Simulation summary

Compound  Symmetry  Functional  Result
monoclinic La(CN₂)I  P2₁/m, #11  r2SCAN+rVV10  density 4.35 g/cm³; energy above the convex hull of competing phases 45 meV atom⁻¹; atomization energy per atom 5.72 eV/atom
monoclinic nickel trifluoride  C2/c, #15  r2SCAN+U  density 4.49 g/cm³; energy above the convex hull of competing phases 17 meV atom⁻¹